First-principles data

* YCu2O4 in #88: r2SCAN energy separation to the next valence band of the same spin 0.85 eV
* Ti2VO6 in #58: r2SCAN+U energy separation to the next valence band of the same spin 1.41 eV
* CsGdHgTe3 in #63: r2SCAN+rVV10 energy separation to the next valence band of the same spin 0.08 eV
* CaTcO4 in I41/a: r2SCAN energy separation to the next valence band of the same spin 2.55 eV